Simulation summary

## Ca4O4BrCl3 (Cm)
MACE-MPA-0+D3(BJ) (machine-learned potential) results
volume of the conventional unit cell: 481.3 Å³
number of formula units Z: 2

## PtPd2Cu (P4/mmm)
DFT-HSE06 results
unit cell volume (4 atoms): 57.08 Å³
volume per atom: 14.27 Å³

## PbGaO(BO3) (Pnma)
r2SCANh results
volume of the unit cell: 342.2 Å³
number of atoms in the cell: 28
volume per atom: 12.22 Å³

## Tl3CuNb2Se12 (P21/c)
r2SCANh results
volume of the conventional unit cell: 2004 Å³
number of formula units Z: 4
volume per atom: 27.83 Å³

## WFe3Si2 (P4/mmm)
GAM results
unit cell volume (Z = 1): 65.90 Å³
volume per atom: 10.98 Å³

## La3ThNi4 (P3m1)
DFT-r2SCAN results
volume of the conventional unit cell: 204.6 Å³
number of atoms in the cell: 8
volume per atom: 25.58 Å³

## Ag3PO4 (P-43m)
MS0 results
unit cell volume (8 atoms): 115.9 Å³

## TiSiO4 (Pmc2_1)
rSCAN results
volume of the unit cell: 216.7 Å³
number of formula units Z: 2

## GaAlS2 (P-6m2)
vdW-DF2 results
unit cell volume: 190.2 Å³
number of atoms in the cell: 8

## SClF (P21)
r2SCAN+D4 results
unit cell volume (Z = 2): 125.6 Å³

## defect chalcopyrite HgGa2S4 (I-4)
DFT-r2SCAN results
cell volume (Z = 2): 320.3 Å³
volume per atom: 22.88 Å³

## TaRh (Cmcm)
r2SCAN+rVV10 results
cell volume V: 127.0 Å³
number of atoms in the cell: 8
volume per atom: 15.88 Å³

## NbMn4Co (F-43m)
DFT-PBEsol results
cell volume: 279.5 Å³
number of atoms in the cell: 24
volume per atom: 11.65 Å³

## Mg2Sc2N2SO (I4/mmm)
r2SCAN+D3(BJ)-ATM results
unit cell volume (16 atoms): 195.8 Å³

## ilmenite-type MgSnO3 (R-3)
DFT-r2SCAN results
unit-cell volume (hexagonal axes): 337.3 Å³
number of atoms in the cell: 30
volume per atom: 11.24 Å³

## SrFe2TeF4 (C2)
r2SCAN+U results
unit cell volume (Z = 2): 281.6 Å³

## Ca4SbAsO (I4mm)
DFT-r2SCAN results
volume of the unit cell: 340.2 Å³
number of formula units Z: 2

## RuO3 (Pm-3m)
r2SCAN+rVV10 results
cell volume (4 atoms): 51.00 Å³

## Y2ZnAl (P4/mmm)
DFT (LDA) results
cell volume: 85.99 Å³
number of atoms in the cell: 4

## K2PbAs2 (Ibam)
DFT-PBEsol results
unit cell volume: 697.1 Å³
number of atoms in the cell: 20

## CsCl-type CoSi
DFT-PBE results
unit cell volume: 21.57 Å³
number of atoms in the cell: 2

## Rh3Pb2S2 (R-3m)
DFT-r2SCAN results
conventional cell volume (hexagonal axes, 21 atoms): 399.4 Å³

## NiRu2Zn (P4/mmm)
DFT-r2SCAN results
unit cell volume: 51.31 Å³
number of formula units Z: 1

## V3PdSb3 (C2/m)
r2SCAN+rVV10 results
volume of the unit cell: 534.5 Å³
number of atoms in the cell: 28
volume per atom: 19.09 Å³

## FeAl2Cd4 (C2/m)
DFT-PBEsol results
unit cell volume (Z = 4): 505.6 Å³

## Ga2AlN3 (P6_3mc)
MACE-MPA-0 (machine-learned potential) results
cell volume (Z = 2): 136.3 Å³
volume per atom: 11.36 Å³

## Sn3Ge7 (R3m)
GFN1-xTB (tight binding) results
unit cell volume (hexagonal axes, 30 atoms): 798.8 Å³

## Cd3ZnSe4 (I-42m)
r2SCAN+rVV10 results
cell volume V: 428.2 Å³
number of atoms in the cell: 16

## CaPbZr2O6 (Pmm2)
r2SCAN+rVV10 results
volume of the conventional unit cell: 142.4 Å³
number of atoms in the cell: 10

## Ir2GeSi2 (I4/mmm)
DFT-r2SCAN results
cell volume: 160.0 Å³
number of formula units Z: 2

## SbB3N4 (Pmm2)
DFT (LDA) results
cell volume: 98.88 Å³
number of formula units Z: 1
volume per atom: 12.36 Å³

## Li(H2SeO3)(HSeO3) (Pc)
rev-vdW-DF2 results
unit cell volume: 258.5 Å³
number of atoms in the cell: 24
volume per atom: 10.77 Å³